When a vacancy on the oxygen sublattice (V_{O}) in CaTi2O4-type Al2MgO4 (8f site at (0, 0.27, 0.61), most favorable growth conditions for the defect) is calculated with r²SCAN with HSE06 band edges (remark: further charges may be stable), the formation energy with Fermi level in mid gap is 1.33 eV.

When a vacancy on the selenium sublattice (V_{Se}) in Al2InAg3Se6 (I-4, #82) (8g site at (0.23, 0.26, 0.12), under growth conditions most favorable to the defect) is calculated with r²SCAN+rVV10 with HSE06 band edges, the formation energy with Fermi level in mid gap is 1.78 eV.

When a nitrogen substitutional on tellurium (N_{Te}) in kawazulite (Bi2Te2Se) (optimal growth conditions for forming the defect) is calculated with r²SCAN+rVV10 with HSE06 band edges, the formation energy with Fermi level in mid gap is 3.06 eV.

We ran r²SCAN with HSE06 band edges on a vacancy on the silver sublattice (V_{Ag}) in rock salt AgCl (optimal growth conditions for forming the defect) (remark: further charges may be stable; The perfect crystal gains by a distortion that a defect or a carrier set off in another calculation, so it is probably unstable at 0 K, and these numbers are for the undistorted form) and found that its formation energy with Fermi level in mid gap is 0.19 eV.

We ran r²SCAN with HSE06 band edges on O vacancy in Mg3ZnO4 (Cmmm) (site 4h at 0.25 0 0.5, in the growth that favours it most) (remark: further charges may be stable) and found that its formation energy with Fermi level in mid gap is 2.18 eV.

When a vacancy on the lanthanum sublattice (V_{La}) in Bi2La4S9 (Pnma, #62) (Wyckoff 4c, x = 0.32, y = 0.25, z = 0.27, in the chemical potential limit that most favors the defect) is calculated with r²SCAN+rVV10 with HSE06 band edges (remark: further charges may be stable), the formation energy with Fermi level in mid gap is 2.13 eV.

When a fluorine substitutional on tellurium (F_{Te}) in Nb3Sb2Te5 (I-43m, #217) (Wyckoff 12d, x = 0.25, y = 0.5, z = 0, optimal growth conditions for forming this defect) is calculated with r²SCAN with HSE06 band edges (remark: further charges may be stable), the formation energy with Fermi level in mid gap is 2.19 eV.

We ran r²SCAN+rVV10 with HSE06 band edges on a dysprosium antisite on the terbium site (Dy_{Tb}) in DyTb2Cs3S6 (C2/m, #12) (optimal growth conditions for forming the defect) and found that its formation energy with Fermi level in mid gap is 0.01 eV.